Cr2LaP2 [I4/mmm, tetragonal] was studied in r2SCAN, where its energy above hull (E_hull) equals 20 meV per atom, its atomization energy per atom equals 4.49 eV atom⁻¹, its D(E_F) equals 0.49 per eV per atom, its Sommerfeld parameter γ from the bare DOS at E_F equals 5.75 mJ/(mol K²) and its ρ equals 5.60 g/cm3.
Hg2BaLiF8 [P-1, triclinic] was studied in r2SCAN, where its energy above hull (E_hull) equals 83 meV per atom, its atomization energy per atom equals 3.30 eV atom⁻¹, its D(E_F) equals 0.37 per eV per atom, its Sommerfeld parameter γ from the bare DOS at E_F equals 10.4 mJ/(mol K²), its ρ equals 6.20 g/cm3 and its formation energy per atom including spin-orbit coupling equals -2.331 eV atom⁻¹.